DFT results

formula	method	remark	result
P63/mmc AuSn(10-11) on C2/m HgCdO2(100)	r²SCAN+rVV10 with HSE06 band edges	this method failed a lab check: a barrier's change between two metals on one substrate	n-type Schottky barrier 0.0700 eV; p-type Schottky barrier 1.78 eV
indium phosphide (110)/nickel germanide interface	r²SCAN with HSE06 band edges	this method failed a lab check: a barrier's change between two contacts on one III–V crystal; this method failed a lab check: a barrier's change between two nitrides or other such compounds on Si or Ge	n-type Schottky barrier 0.253 eV; p-type Schottky barrier 1.08 eV
Pmn21 TaIrTe4(001) on P63/mmc SrCuAs(10-12)	r²SCAN+rVV10 with HSE06 band edges	this method failed a lab check: a barrier's change between two metals on one substrate	n-type Schottky barrier 0.584 eV; p-type Schottky barrier -0.0599 eV
indium monoselenide (0001) [P-6m2] with a CuAu-type NbIr(100) overlayer	r²SCAN+rVV10 with HSE06 band edges	this method failed a lab check: a barrier's change between two metals on one substrate	n-type Schottky barrier 0.529 eV; p-type Schottky barrier 0.572 eV
vanadium pentoxide (001) covered by nickel(111)	r²SCAN+rVV10 with HSE06 band edges	-	n-type Schottky barrier 0.52 eV
barium fluoride (110) covered by nickel monoaluminide (110)	r²SCAN+rVV10 with HSE06 band edges	-	n-type Schottky barrier 2.78 eV
TiSi on InAlP2(110)	r²SCAN with HSE06 band edges	this method failed a lab check: a barrier's change between two contacts on one III–V crystal; this method failed a lab check: a barrier's change between two nitrides or other such compounds on Si or Ge	n-type Schottky barrier 1.02 eV; p-type Schottky barrier 1.21 eV
tetragonal zinc germanium arsenide (100) with an orthorhombic iron monoboride (001) overlayer	r²SCAN+rVV10 with HSE06 band edges	this method failed a lab check: a barrier's change between two metals on one substrate	n-type Schottky barrier 0.439 eV; p-type Schottky barrier 0.583 eV